Simulation summary

When CaCoGa5 (No. 123) is calculated with r²SCAN, the volume of the unit cell is 119.5 Å³, the number of atoms in the cell is 7 and the volume per atom is 17.07 Å³.
When Re3N (No. 187) is calculated with r²SCAN, the volume of the unit cell (Z = 1) is 48.87 Å³.
When Rb2NiSb2 (No. 63) is calculated with r²SCAN+rVV10, the volume of the unit cell (Z = 4) is 663.8 Å³ and the volume per atom is 33.19 Å³.
When MnSiF6 (R-3) is calculated with r²SCAN+U, the volume of the unit cell (hexagonal axes, 24 atoms) is 286.6 Å³.